Calculated properties

PBEsol run on NaYO₂ (P6₃/mmc), at p = 10 GPa finished: lattice constant a = 3.296 Å, c = 10.72 Å, volumetric mass density = 4.738 g/cm^3, nearest-neighbor distance averaged over all atoms = 2.282 Å, average Na-site bond length (6 nearest neighbors) = 2.431 Å
r2SCAN run on Mg₃VO₄ (Pm3̄m) finished: average spin moment per V atom including induced moments = 2.91 μ_B
r2SCAN run on Al2ZrO5 (Cmcm), +1% biaxial strain in the (001) plane finished: min. optical phonon freq. at Γ (imag. as negative) = 27.09 cm^-1, average high-frequency dielectric constant = 3.446, static refractive index n(0) averaged over directions = 1.856
PBEsol run on Mg₂ZrCu (P4/mmm) finished: lattice constant a = 3.002 Å, c = 8.115 Å, volumetric mass density = 4.619 g/cm^3, nearest-neighbor distance averaged over all atoms = 2.777 Å
PBEsol run on ScZr2Zn5 (I4/mmm), (100) surface, 6.6 Å film finished: E_surf = 1.6 J/m^2
r2SCAN run on Ca₃Zn₂In₃ (Cmcm) finished: minimum Zn–In interatomic distance = 2.70 Å, minimum Ca–In interatomic distance = 3.27 Å, minimum Ca–Zn interatomic distance = 3.27 Å
HSE06 + SOC run on Li2C2O4 (P21/c), holes finished: maximum PF/τ at room temperature = 30 ×10¹⁰ W/(m K² s), maximum PF/τ at 600 K = 35 ×10¹⁰ W/(m K² s), maximum PF/τ at 900 K = 33 ×10¹⁰ W/(m K² s)
r2SCAN+rVV10 run on TiCo₂Pt (P4/mmm), -1.5% isotropic strain within the (001) plane (remark: doubtful) finished: DOS near EF (about ±0.2 eV) = 0.489 states/eV per atom, average Fermi velocity = 3.214 10⁵ m/s, near-EF spin polarization = -89.42 %, max. atomic spin moment ms = 1.397 μ_B, E_strain = 6.830 meV per atom, avg. in-plane stress (+ = tension) = -5.901 GPa
r2SCAN+rVV10 run on CrGeS₃ (P2₁/m) finished: average on-site force constant of Cr = 192 N/m, average on-site force constant of Ge = 134 N/m, average on-site force constant of S = 130 N/m
r2SCAN run on YSi₃ (I4/mmm) finished: percent change in lattice parameter a per 1% change in volume = 0.36, axial strain εc (%) at a volume strain of 1% = 0.28
PBEsol run on SrAu2Te2 (I4/mmm) finished: elastic constant C33 = 98.17 GPa, elastic constant C44 = 8.27 GPa, Poisson's ratio (Voigt–Reuss–Hill average) = 0.385, longitudinal wave velocity of the polycrystalline aggregate = 2.872 km/s, vt (polycrystal) = 1.241 km/s, elastic Debye temperature θD = 141.2 K
r2SCAN run on CoRuP₄ (P2/m) finished: ε″ (interband, 0.5 eV) = 0.74, ε″ (interband, 0.75 eV) = 2.1, ε″ (interband, 1 eV) = 5.0, ε″ (interband, 1.25 eV) = 3.9, ε″ (interband, 1.5 eV) = 4.5, ε″ (interband, 2 eV) = 9.6
r2SCAN and r2SCAN+rVV10 run on Ba₃Sn₂P₄ (P2₁/c) finished: clamped-ion dielectric permittivity ε(∞) = 8.93, ionic dielectric constant = 8.50, index of refraction = 2.99, linear birefringence = 0.170, below-gap reflectance = 0.249, αel = 48.1 Å³ per formula unit
r2SCAN+rVV10 with HSE06 band edges run on Mg3ZnTe4 (P-43m), Zn vacancy finished: photoluminescence linewidth at room temperature for recombination of a conduction-band electron with the defect in charge state -1 = 0.36 eV
r2SCAN run on Au₂AlAsS₄ (P1) (remark: doubtful: it relaxed to a cell whose proportions differ from the given one's by over 8%) finished: average high-frequency dielectric constant = 6.001, static refractive index n(0) averaged over directions = 2.450
MACE-MPA-0 (machine-learned potential) run on delafossite PdCoO2 (R-3m), -0.75% uniaxial strain along [1-100] finished: min. optical phonon freq. at Γ (imag. as negative) = 90.69 cm^-1